DFT results

compound, space group, functional, result
YZn2Ga2, "P4/nmm, No. 129", PBEsol, unit-cell volume (Z = 2) 175.3 Å³
NbBi2O6, "Pbca, No. 61", PBEsol, volume of the unit cell (36 atoms) 484.9 Å³
YCo5, "P6/mmm, No. 191", AM05, cell volume V (6 atoms) 78.42 Å³
ZrNiGe, Pnma, SevenNet-0 (machine-learned potential), cell volume V (Z = 4) 190.3 Å³; volume per atom 15.86 Å³
MgCd, "Fd-3m, No. 227", r2SCAN, conventional cell volume 338.1 Å³; number of formula units Z 8
rutile-type ZrO2, "P42/mnm, No. 136", r2SCAN, cell volume 77.16 Å³; number of atoms in the cell 6
Ac2BiN, "P4/nmm, No. 129", r2SCAN+rVV10, volume of the conventional unit cell (8 atoms) 244.8 Å³
NaAl11O17, P63/mmc, LAK, unit cell volume 616.5 Å³; number of atoms in the cell 58; volume per atom 10.63 Å³
Ca2Au3Ga5, "Ibam, No. 72", r2SCAN, unit cell volume 799.6 Å³; number of formula units Z 4; volume per atom 19.99 Å³
Nb3Co2Cu, "P4/mmm, No. 123", MACE-MPA-0 (machine-learned potential), unit cell volume (Z = 1) 87.43 Å³
paraelectric BaAl2O4, -, MACE-MPA-0 (machine-learned potential), cell volume (14 atoms) 216.7 Å³; volume per atom 15.48 Å³
Ga2O2(SeO3), "P-1, No. 2", r2SCAN+rVV10, conventional cell volume 382.7 Å³; number of formula units Z 4
ordered KCd0.5Zn0.5P, "P-6m2, No. 187", PBEsol, unit-cell volume (6 atoms) 154.0 Å³
PdS, "P42/mmc, No. 131", r2SCAN+rVV10, unit cell volume 74.40 Å³; number of atoms in the cell 4
Ta3SBr7, "Cm, No. 8", rev-vdW-DF2, conventional cell volume 549.2 Å³; number of formula units Z 2
ZnGa2SiN4, "I-4, No. 82", HSE06, unit cell volume (16 atoms) 172.5 Å³
P2NBr7, "C2/m, No. 12", r2SCAN+rVV10, cell volume 635.8 Å³; number of atoms in the cell 20
KVO2, "R-3m, No. 166", r2SCAN, conventional cell volume (hexagonal axes) 147.1 Å³; number of atoms in the cell 12
Na2CS3, "C2/c, No. 15", r2SCAN+rVV10, cell volume (24 atoms) 608.9 Å³
ordered Sr0.5Ca0.5H2, "P21/m, No. 11", r2SCAN, unit-cell volume 159.8 Å³; number of atoms in the cell 12
pyrochlore Y2Ti2O7, Fd-3m, HSE06, unit cell volume 1019 Å³; number of atoms in the cell 88
MgS, "R3m, No. 160", PBEsol, cell volume V (hexagonal axes) 1108 Å³; number of formula units Z 24; volume per atom 23.08 Å³
SrIr2B2, Fddd, PBEsol, conventional cell volume 603.0 Å³; number of atoms in the cell 40
PtNiAg2Al6, Amm2, PBEsol, unit cell volume 298.4 Å³; number of formula units Z 2